Compound  Space group  Method  HSE06 electronic dielectric constant
Ag₂CF₆O₂Ru  No. 2  HSE06, on the structure from r2SCAN  2.33